1. ZnMoF6 [C2/m]: r2SCAN+U hole effective mass at 25° from the c* axis 3.4 m_e, hole effective mass along [010] 5.9 m_e, hole mass along an axis tilted 5° from [101̄] 6.2 m_e
2. FeAlTeO6 [P-31c]: r2SCAN+U m_h (∥ ab) 4.9 m_e, hole effective mass along the c axis 1.9 m_e
3. monoclinic Ba₂V₄Te₃O₁₈ [C2/c]: DFT-r2SCAN hole eff. mass (6° from a) 6.0 m_e, hole effective mass at 6° from the c* axis 9.9 m_e, hole effective mass along [010] 21 m_e
4. orthorhombic Li₄AsF [Cmc2₁]: DFT-r2SCAN hole effective mass along [100] 0.22 m_e, hole effective mass along the c axis 1.7 m_e, hole effective mass along [010] 2.4 m_e
5. monoclinic C₆H₈N₂O₂ [P2₁/c]: r2SCAN+rVV10 hole eff. mass (2° from a) 1.4 m_e, hole effective mass along [010] 12 m_e, hole effective mass at 2° from the c* axis 14 m_e
6. Rb2NaBiBr6 [P21/c]: r2SCAN+rVV10 hole effective mass at 10° from the c* axis 5.1 m_e, hole eff. mass (10° from a) 9.4 m_e, hole effective mass along [010] 10 m_e
7. triclinic C₄H₁₂F₂Ga₂N₂O₈P₂ [P1̄]: r2SCAN+rVV10 hole effective mass along [010] 3.0 m_e, hole eff. mass (3° from a) 32 m_e
8. rhombohedral LiBiS₂ [R3̄m]: DFT-r2SCAN m_h (∥ ab) 1.5 m_e, hole effective mass along the c axis 0.64 m_e
9. tetragonal Fr₂PCl₅ [I4mm]: r2SCAN+rVV10 m_h (∥ ab) 2.0 m_e
10. C10H10Cl4I2N2O2U [C2/m]: r2SCAN+rVV10 hole band mass in a direction inclined at 5° to [001] 1.1 m_e, hole effective mass at 5° from the a* axis 5.1 m_e, hole effective mass along [010] 14 m_e
11. monoclinic Cs₂Rb₃NaCl₆ [C2/m]: r2SCAN+rVV10 hole effective mass along [010] 9.6 m_e, hole mass along an axis tilted 3° from [101] 10 m_e, hole mass along an axis tilted 2° from [101̄] 16 m_e
12. LiPr(CO3)2 [C2/c]: DFT-r2SCAN hole effective mass along [100] 2.2 m_e, m_h* (⊥ ab plane) 9.4 m_e, hole effective mass along [010] 11 m_e
13. monoclinic SrLa₂Br₈ [C2/m]: r2SCAN+rVV10 hole mass along an axis tilted 20° from [101] 0.82 m_e, hole effective mass along [010] 2.2 m_e, hole mass along an axis tilted 30° from [101̄] 5.2 m_e
14. C14H10ClN3S [P-1]: r2SCAN+rVV10 hole eff. mass (22° from a) 9.7 m_e, hole mass along an axis tilted 11° from [110] 40 m_e
15. monoclinic Rb₃La₂InO₆ [C2/m]: DFT-r2SCAN hole eff. mass (4° from a) 2.0 m_e, hole effective mass along [010] 2.5 m_e, hole effective mass at 4° from the c* axis 7.7 m_e
16. monoclinic MnTh₂Se₅ [C2/c]: r2SCAN+rVV10 hole effective mass at 9° from the a* axis 0.47 m_e, hole effective mass along [010] 0.90 m_e, hole band mass in a direction inclined at 9° to [001] 1.3 m_e
17. triclinic SrTi₄O₈ [P1̄]: r2SCAN+U hole effective mass at 26° from the a* axis 2.9 m_e, hole effective mass at 27° from the b axis 44 m_e
18. rhombohedral MnSc₂ZrS₆ [R3]: DFT-r2SCAN m_h (∥ ab) 4.2 m_e, hole effective mass along the c axis 2.0 m_e
19. monoclinic nickel thiogallate [C2]: DFT-r2SCAN m_h* (⊥ ab plane) 0.32 m_e, hole effective mass along [010] 1.2 m_e, hole effective mass along [100] 40 m_e
20. tetragonal NaLi₃(NH₂)₄ [I4̄]: DFT-r2SCAN m_h (∥ ab) 3.5 m_e
21. monoclinic Ca₅As₄P₄ [C2/m]: DFT-r2SCAN hole eff. mass (2° from a) 0.48 m_e, hole effective mass along [010] 0.55 m_e, hole effective mass at 2° from the c* axis 2.6 m_e
22. rhombohedral KLiPb₂Br₆ [R3]: r2SCAN+rVV10 m_h (∥ ab) 0.75 m_e, hole effective mass along the c axis 0.77 m_e
23. trigonal CaEu(OH)₂Cl₂ [P3m1]: DFT-r2SCAN m_h (∥ ab) 14 m_e
24. infinite-layer CaCuO₂: DFT-r2SCAN m_h (∥ ab) 0.30 m_e
25. monoclinic C₄H₆CaN₆O₈P₂ [P2₁/c]: r2SCAN+rVV10 hole effective mass along [010] 16 m_e, hole effective mass at 6° from the a* axis 29 m_e, hole band mass in a direction inclined at 6° to [001] 34 m_e
26. TlCoF4 [C2/c]: r2SCAN+U hole eff. mass (18° from a) 1.6 m_e, hole effective mass along [010] 1.8 m_e, hole effective mass at 18° from the c* axis 3.5 m_e
27. triclinic silver lead diphosphate [P1̄]: DFT-r2SCAN hole effective mass at 8° from the a* axis 3.8 m_e, hole effective mass at 8° from the b axis 7.7 m_e, hole effective mass at 7° from the c* axis 22 m_e
28. Tb4GaSbS9 [Aea2]: DFT-r2SCAN hole effective mass along [100] 1.7 m_e, hole effective mass along [010] 2.5 m_e, hole effective mass along the c axis 6.6 m_e
29. LiI2Br [P1]: r2SCAN+rVV10 hole mass along an axis tilted 5° from [110] 0.99 m_e, hole mass along an axis tilted 5° from [11̄0] 1.2 m_e
30. orthorhombic LiBaPuTe₃ [Cmcm]: r2SCAN+rVV10 hole effective mass along [100] 0.42 m_e, hole effective mass along [010] 1.3 m_e, hole effective mass along the c axis 2.8 m_e
31. triclinic CoClF₂ [P1̄]: r2SCAN+U+rVV10 hole effective mass along [100] 1.3 m_e, hole effective mass along [010] 11 m_e
32. trigonal GeSb₄S₇ [P3̄m1]: r2SCAN+rVV10 m_h (∥ ab) 0.55 m_e, hole effective mass along the c axis 0.54 m_e